Calculated properties

We ran PET-OMat-S (machine-learned potential) on WMo9 (space group P4/mmm) and found that its unit cell volume is 158.3 Å³, its number of formula units Z is 1 and its volume per atom is 15.83 Å³. When Pb2SnZnSe4 (lead tin zinc selenide) (space group P4/mmm) is calculated with PBEsol, the unit cell volume (8 atoms) is 206.6 Å³. When Y16NiW7O48 (yttrium nickel tungsten oxide) (space group P1) is calculated with r²SCAN, the unit cell volume is 929.5 Å³ and the number of formula units Z is 1. We ran r²SCAN on ScHfOs2Ir6 (space group Amm2) and found that its cell volume (20 atoms) is 301.6 Å³.